DFT results

According to GGA-PBE, orthorhombic Ba2Co4P3As (Amm2) (remark: another spin order may be lower) has a total spin moment of 1.53 μB per formula unit. At the r2SCAN+rVV10 level, monoclinic Hg3W4Mo2Se12 (C2/m) shows a magnetic moment per formula unit of 0.00 μB. At the GGA-PBEsol level, GdCu2 (Imma) (remark: other calculations of this phase find no net moment) shows a total moment μ_tot of 7.18 μB per formula unit. According to r²SCAN, tetragonal Au4MnS4 (I-42m) (remark: another spin order may be lower) has a total spin moment of 3.83 μB/formula unit.